Computed values

| formula | symmetry | functional | result |
|---|---|---|---|
| Na₄MgGe₂Se₆ | C2 | r²SCAN+rVV10 | volume of the unit cell 612.3 Å³; number of formula units Z 2; volume per atom 23.55 Å³ |
| GdCo | I41/amd | DFT (r2SCAN) | volume of the unit cell 344.2 Å³; number of formula units Z 8 |
| Heusler TmPd₂Sn | - | DFT (r2SCAN) | volume of the unit cell (Z = 4) 304.0 Å³; volume per atom 19.00 Å³ |
| MoPbO₂ | C2/m | rVV10 | volume of the unit cell (8 atoms) 130.9 Å³ |
| GaP (gallium monophosphide) | - | DFT (PBEsol) | volume of the unit cell (8 atoms) 160.6 Å³; volume per atom 20.07 Å³ |
| HfAl₂ | Fd-3m | DFT (PBE) | volume of the unit cell 416.6 Å³; number of atoms in the cell 24 |
| WPt₃ | I4/mmm | DFT (PBEsol) | volume of the unit cell 119.9 Å³; number of formula units Z 2 |
| Y₃Ni₂Cu₃ | P-62m | DFT (PBEsol) | volume of the unit cell 141.1 Å³; number of atoms in the cell 8 |
| rocksalt zirconium(III) nitride | Fm-3m | DFT (r2SCAN) | volume of the unit cell 96.48 Å³; number of atoms in the cell 8; volume per atom 12.06 Å³ |
| NaSnMoF₆ | P-31c | r²SCAN+U | volume of the unit cell (Z = 2) 278.3 Å³ |
| SnSi3C4 | P-43m | DFT (r2SCAN) | volume of the unit cell 92.69 Å³; number of atoms in the cell 8 |
| LuTa₇O₁₉ | P-6c2 | r²SCANh | volume of the unit cell 657.7 Å³; number of atoms in the cell 54; volume per atom 12.18 Å³ |
| LiBaSb | P4/nmm | DFT (PBEsol) | volume of the unit cell 179.4 Å³; number of formula units Z 2; volume per atom 29.91 Å³ |
| La2ZnCrO6 | P-1 | r²SCAN+U | volume of the unit cell (Z = 1) 119.2 Å³; volume per atom 11.92 Å³ |
| GeTe3O8 | Ia-3 | DFT (r2SCAN) | volume of the unit cell (96 atoms) 1300 Å³ |
| L21 ScAg₂In | - | DFT (r2SCAN) | volume of the unit cell (Z = 4) 306.1 Å³ |
| VPO₅ (oxovanadium(V) phosphate) | P4/nmm | rVV10 | volume of the unit cell (Z = 2) 164.8 Å³ |
| AgAl₃ | P2₁/m | OFR2 | volume of the unit cell 128.7 Å³; number of formula units Z 2 |
| LiIn₅S₈ | P-42m | r²SCAN+rVV10 | volume of the unit cell 347.1 Å³; number of formula units Z 1 |
| Ta₃Nb₃Sn₂ | Pmm2 | PET-MAD-S 1.6 (machine-learned potential) | volume of the unit cell (8 atoms) 149.0 Å³; volume per atom 18.62 Å³ |
| ScZn₂ | P6₃/mmc | DFT (PBEsol) | volume of the unit cell (12 atoms) 194.0 Å³; volume per atom 16.17 Å³ |
| Ag₂SiS₂Te | Imm2 | DFT (PBEsol) | volume of the unit cell (Z = 2) 282.1 Å³ |
| orthorhombic copper metagermanate | Pmma | DFT (r2SCAN) | volume of the unit cell (Z = 2) 121.5 Å³ |
| RuO2 | P42/mnm | LAK | volume of the unit cell (6 atoms) 65.01 Å³ |
| Fe3Rh4Si | I4/mmm | DFT (r2SCAN) | volume of the unit cell (Z = 2) 210.4 Å³ |
| ZrRuFeGe | F-43m | r²SCAN+rVV10 | volume of the unit cell (Z = 4) 228.0 Å³ |
| CaSc₂Ni | Pmc2₁ | DFT (r2SCAN) | volume of the unit cell (Z = 4) 399.2 Å³ |
| CaLaGa₄ | F-43m | mBEEF | volume of the unit cell (Z = 4) 503.3 Å³; volume per atom 20.97 Å³ |
| Sb₂Te₃ (diantimony tritelluride) | Pnma | SevenNet-l3i5+D3(BJ) (machine-learned potential) | volume of the unit cell 632.3 Å³; number of formula units Z 4; volume per atom 31.62 Å³ |
| CeScCdH₇ | C2/m | r²SCAN+rVV10 | volume of the unit cell 916.0 Å³; number of atoms in the cell 80 |
| Eu₂W₃O₁₂ (europium(III) tungstate) | C2/c | DFT-LDA | volume of the unit cell (68 atoms) 896.9 Å³ |
| Sn2Sb2Te3S2 | Cm | DFT-LDA | volume of the unit cell (Z = 2) 522.2 Å³ |